Computed values

formula & space group & system & theory & remark & result & experimental value \\
\hline
hexagonal Cd1 S1 & P6$_3$/mmc & - & PBE0@PBE & - & calculated band gap 2.3 eV & Cd1 S1 (P63mc): band gap = 2.42 eV (bulk) \\
monoclinic Cs3 Cu1 O3 & C2/m & - & r2SCAN+rVV10 & - & density 5.51 g/cm³; energy above competing phases 13 meV/atom; cohesive energy 3.35 eV/atom & - \\
CdTe with 8% MgTe, doped with 10^17 cm⁻³ Li, grown at 750 °C with anion share 1 & - & - & VASP (PBEsol) & in holes, at the solubility limit & log10 of the doping limit per cm³ 19.82 & - \\
NaCaPt2P2 & P-3m1 & - & DFT (r2SCAN) & - & energy of formation -0.9 eV/atom & - \\
tetragonal As1 Cs1 Mo1 O6 & P4$_3$ & - & DFT (r2SCAN) & - & energy of formation -1.9 eV/atom & - \\
bcc Mo & - & - & DFT-PBEsol & doubtful & electron-phonon coupling constant λ 0.431 & electron–phonon coupling constant = 0.41 (bcc) \\
Co2NiB3 & Cmcm & - & DFT (r2SCAN) & - & density 7.49 g/cm³; energy above competing phases 15 meV/atom; cohesive energy 5.71 eV/atom; states at Fermi level 0.38 per eV per atom & - \\
trigonal Mg3 Sb2 & P$\bar{3}$m1 & under uniaxial strain of -1.5% in the [11$\bar{2}$0] direction & HSE06@PBE & - & calculated band gap 0.5 eV & unstrained Mg3 Sb2 (hexagonal, P-3m1): band gap = 0.82 eV \\
orthorhombic Cs1 Li1 Te3 Zr1 & Cmcm & - & DFT (r2SCAN) & - & volume 34 Å³/atom & - \\
monoclinic Al1 Cs1 Se2 & C2/c & - & r2SCAN+rVV10 & - & energy of formation -1.4 eV/atom & - \\
Bi2SeS & P3m1 & - & r2SCAN+rVV10 & - & energy of formation -0.4 eV/atom & - \\
tetragonal Al1 Cu1 Te2 & I$\bar{4}$2d & - & DFT-PBE & - & calculated smallest direct gap 1.027 eV & band gap = 2.06 eV \\
LiHSe & R-3 & - & DFT-PBE & - & density 2.07 g/cm³; energy above competing phases 33 meV/atom; cohesive energy 2.78 eV/atom & - \\
tetragonal Cu2 Na1 O4 Y1 & P4/mmm & - & DFT (r2SCAN) & - & net moment 0.0 μB/atom & - \\
Bi2SSeTe & R3m & sheet, 3 layers & PBE+D3(BJ) & - & cleavage energy 0.5 J/m2 & - \\
monoclinic ordered Sn$_{0.5}$Si$_{0.5}$O$_2$ & P2 & - & MS2 & - & mean electron mass 0.47 m_e & - \\
2H-MoTe2 & P63/mmc & - & r2SCAN+D4 & - & holes' least distance to the next band, among the states near their edge 0.07 eV; hole mass in the lightest direction 1.18 mₑ; hole mass in the heaviest direction 1.79 mₑ; holes' distance to the next band at their edge 0.53 eV; mean electron mass within the layers 0.59 mₑ & - \\
Rb2PdBr4 & P4/mmm & - & hybrid DFT (HSE06) & - & calculated least direct gap 2.67 eV & - \\
L12 PtCu$_3$ & - & under uniaxial strain of +1.2% in the [001] direction & DFT (r2SCAN) & - & lowest optical phonon at the zone centre (negative if imaginary) 135.8 cm⁻¹ & - \\
tetragonal Cd1 Na6 Te4 & P$\bar{4}$2m & - & r2SCAN+rVV10 & - & hydrostatic piezoelectric coefficient 0.0 pC/N; largest piezoelectric shear coefficient 6.3 pC/N; largest coupling of a shear thickness vibration 0.5 % & - \\
orthorhombic Au1 Cs2 F8 I1 & Immm & - & DFT (r2SCAN) & - & density 5.23 g/cm³; cohesive energy 3.10 eV/atom & - \\
K2PdI6 & Fm-3m & - & r2SCAN+rVV10 & - & volume 37 Å³/atom & - \\
monoclinic Cu3 Si4 Ta5 & Cm & - & DFT-PBE & - & energy of formation -0.4 eV/atom & - \\
CdGaCrF5 & Pmmm & - & r2SCAN+U & - & density 3.71 g/cm³ & - \\
Mn6Cr2O9 & R-3 & - & r2SCAN+U & - & density 5.20 g/cm³; energy above competing phases 82 meV/atom & - \\
trigonal Cs2 F6 Se1 & P$\bar{3}$m1 & - & r2SCAN+rVV10 & - & calculated band gap 4.5 eV & - \\
hexagonal Al1 Ba1 Si1 & P$\bar{6}$m2 & - & DFT-PBE & - & volume 28 Å³/atom & - \\
T′-Sm$_2$CuO$_4$ & I4/mmm & - & PBEsol, harmonic & - & top of the phonon spectrum by PBEsol 599 cm⁻¹; most imaginary phonon (negative, or 0 if there is none) by PBEsol 0 cm⁻¹; lowest optical phonon at Γ (negative if imaginary) by PBEsol 114 cm⁻¹ & - \\
monoclinic Ca1 H4 Mg1(1 0 0) surface & P2$_1$/m & slab thickness = 11.5 Å & DFT (LDA) & - & surface ionization energy 5.4 eV & - \\
rhombohedral C2 Si1 Ti1 & R3m & - & MACE-MPA-0 (machine-learned potential) & - & bulk modulus 158 GPa & - \\
cubic N4 Nb1 Ti3 & Pm$\bar{3}$m & - & DFT-PBE & without LO-TO splitting & top optical phonon 553 cm-1 & - \\
In3Ga3PAs5 & R3 & Si substituting for In (site 3 of 3), 1 in 12 & DFT-PBEsol & - & calculated gap between filled and empty levels 0.000 eV & - \\